Computed values

Q: What does r2SCAN meta-GGA give for Cu (space group Fm-3m)?
A: The unit-cell volume is 45.93 Å³ and the number of atoms in the cell is 4.

Q: What does PET-MAD-S 1.6 (machine-learned potential) give for molybdomenite (PbSeO3)?
A: The unit-cell volume is 159.5 Å³, the number of atoms in the cell is 10 and the volume per atom is 15.95 Å³.

Q: What does HSE06 hybrid DFT give for tetragonal Sc4SiSe3 (space group I4/mmm)?
A: The unit-cell volume (Z = 2) is 323.8 Å³ and the volume per atom is 20.24 Å³.

Task: estimate the vdW-DF3-opt1 result for cubic Cs2NaAsF6 (space group Fm-3m).
Answer: unit-cell volume 686.4 Å³, number of formula units Z 4 and volume per atom 17.16 Å³